Ba$_{2}$PtTe (space group #166) / r2SCAN+rVV10 / magnetic moment 0.00 μB/formula unit
Ca$_{2}$HfMoO$_{6}$ (space group #14) / r2SCAN+U / total magnetic moment 0.00 μB per formula unit
CsPd$_{2}$Sb (space group #59) / r2SCAN+rVV10 / total magnetic moment per formula unit 0.00 μB
Cs$_{2}$Al$_{2}$Si$_{3}$O$_{10}$ (space group #43) / r²SCAN / magnetic moment 0.00 μB/formula unit
Heusler ScPt$_{2}$Al / r²SCAN / magnetic moment per formula unit 0.00 μB
manganese dioxide (space group #227) / r2SCAN+U / total magnetic moment 3.0 μB per formula unit
Ca3Zn (space group Cmcm) / r²SCAN (remark: the magnetic order is undecided) / magnetic moment 0.29 μB/formula unit
layered lithium cobalt oxide / r²SCAN / magnetic moment per formula unit 0.00 μB
CoNi$_{2}$Pt$_{2}$ (space group #12) / r2SCAN+rVV10 / total magnetic moment 4.32 μB per formula unit
Hf$_{6}$Os$_{7}$Al$_{16}$ (space group #225) / GGA-PBEsol / net magnetic moment 0.00 μB per formula unit
YCo4Ga (space group F-43m) / GGA-PBEsol / net moment per formula unit 3.98 μB
rhombohedral Al4C3 (space group R-3m) / r2SCAN+rVV10 / total magnetic moment per formula unit 0.00 μB